When magnesium metaphosphate (No. 15) is calculated with DFT-r2SCAN, the energy above hull (E_hull) is 0.0 meV/atom, the atomisation energy per atom is 5.43 eV/atom and the D_calc is 2.86 g cm⁻³. Experimentally, MgP2O6 (amorphous) has a density of 2.43 g/cm³ (melt-quenched glass).